Simulation summary

compound, space group, case, theory, remark, result
BaCu2Bi4, Cmmm, -, r²SCAN+D3(BJ), -, first-shell Cu bond distance (max.) 2.543 Å
Si (111) [Fd-3m] with a Sb (0001) [R-3m] overlayer, -, -, r²SCAN+rVV10, -, shortest nearest-neighbor distance across the interface 2.63 Å
SrZrP2, #160, -, r²SCAN, -, n(Zr 4d) per atom summed over filled states 2.7; n(P 3p) per atom summed over filled states 4.3; normalized first moment of the occupied P 3p projected density of states about EF -2.34 eV
Ni3B, I-4, -, r²SCAN, -, ε′(633 nm) -8.9; dielectric loss factor ε″ at 633 nm wavelength 17
C10H6CuN6O8, P-1, -, r²SCAN+rVV10, -, bulk/shear modulus ratio 2.23; longitudinal acoustic velocity 3.91 km s⁻¹; shear sound velocity 2.07 km s⁻¹; average speed of sound 2.32 km s⁻¹; Debye temperature (ΘD) 317 K; minimum lattice thermal conductivity κ_min 0.94 W/m·K
ScMg7, #139, -, r²SCAN, -, heat of formation -0.02 eV atom⁻¹
Rh2TaSn, I4/mmm, -, r²SCAN, -, ρλ product along the least favorable axis 16.9 ×10⁻¹⁶ Ω m²; spin polarization P of the electric current 20 %
Nb2Fe3Co, #166, "Au_{Co}, sublattice concentration 1/4", PBEsol, -, DOS within ~0.4 eV of EF 1.258 states/eV per atom; degree of spin polarisation around EF 3.37 %; net magnetic moment of the simulation cell (spin only) 11.68 Bohr magnetons; maximum site-projected spin moment 1.196 Bohr magnetons
Ag2PbBr4, #12, +1.5% (010) biaxial strain, HSE06, without LO-TO splitting, highest-frequency Γ mode without LO–TO splitting 151 cm^-1
TbRe2SiC, #63, -, r²SCAN, -, theoretical density 12.2 g/cm^3
TiAs2O6Br2, #147, -, SevenNet-0+D3(BJ) (machine-learned potential), "doubtful: the cells may differ in a second way, such as a distortion that only some of them made, so their differences needn't come from the stated change", softest optical mode frequency at q = 0 (negative if unstable) 72.97 cm^-1
YGa, #221, -, r²SCAN, -, calculated bandgap 0.00 eV